Computed values

Within r²SCAN + SOC, valence-band holes in monoclinic K6Si2O7 (space group P21/c) (remark: The holes are so heavy that they may hop rather than move in bands, which the calculation assumes) is found to have a Seebeck coefficient α for a doping density of 1e+18/cm³ at 900 K of 823 μV K⁻¹, a Seebeck coefficient α for a doping density of 1e+19/cm³ at 900 K of 624 μV K⁻¹, a Seebeck coefficient α for a doping density of 1e+20/cm³ at 900 K of 426 μV K⁻¹ and a Seebeck coefficient α for a doping density of 1e+21/cm³ at 900 K of 225 μV K⁻¹.
CB electrons in monoclinic TeOF2 (space group P21) was studied in HSE06 + SOC, where its Seebeck coefficient α for a doping density of 1e+18/cm³ at 900 K equals -726 μV K⁻¹, its Seebeck coefficient α for a doping density of 1e+19/cm³ at 900 K equals -528 μV K⁻¹, its Seebeck coefficient α for a doping density of 1e+20/cm³ at 900 K equals -332 μV K⁻¹ and its Seebeck coefficient α for a doping density of 1e+21/cm³ at 900 K equals -148 μV K⁻¹.